Computed values

compound	theory	result	measured
rock-salt EuSe	HSEsol	a-axis length 6.122 angstrom	a = 6.194 Å
C49 Ge2Hf	DFT-r2SCAN	B0 121 GPa	-